Compound  Symmetry  Method  Result
YSc2N  R-3m, rhombohedral  HSE06  unit cell volume (hexagonal axes, Z = 3) 237.1 Å³
YAlSi  Cmcm, orthorhombic  PBEsol  unit cell volume 229.7 Å³; number of formula units Z 4; volume per atom 19.14 Å³
SbSO  I4/mmm  PBEsol  unit cell volume 205.5 Å³; number of formula units Z 4; volume per atom 17.12 Å³
CdZn4Se5  I-4m2  MACE-MPA-0 (machine-learned potential)  unit cell volume (20 atoms) 498.3 Å³; volume per atom 24.92 Å³
Al6NP3As2  Pm  GFN1-xTB (tight binding)  unit cell volume 237.8 Å³; number of atoms in the cell 12; volume per atom 19.81 Å³
Hf5Ge3  P63/mcm, hexagonal  r2SCAN  unit cell volume 303.4 Å³; number of atoms in the cell 16
YTi2  R-3m, rhombohedral  rSCAN  unit cell volume (hexagonal axes) 194.6 Å³; number of formula units Z 3
RbB6  Pm-3m, cubic  r2SCAN  unit cell volume 77.42 Å³; number of formula units Z 1
Cu2ZnNiTe4  I-42m, tetragonal  r2SCAN+rVV10  unit cell volume (16 atoms) 400.0 Å³
Li12ScF15  C2/m, monoclinic  r2SCAN  unit cell volume (56 atoms) 492.2 Å³; volume per atom 8.790 Å³
CrCo  Pm-3m, cubic  MACE-MPA-0 (machine-learned potential)  unit cell volume (2 atoms) 23.43 Å³; volume per atom 11.71 Å³
Cs2AgGeCl5  Cm, monoclinic  r2SCAN  unit cell volume (36 atoms) 1146 Å³